{"compound": "orthorhombic ZrSc2Pt3Pd3In3", "space_group": "Imm2", "method": "PET-MAD-S 1.6 (machine-learned potential)", "unit-cell volume [Å³]": 422.8, "number of formula units Z": 2}
{"compound": "InGa3As4", "space_group": "P-43m", "method": "PET-OMat-S+D3(BJ) (machine-learned potential)", "unit-cell volume (8 atoms) [Å³]": 194.7}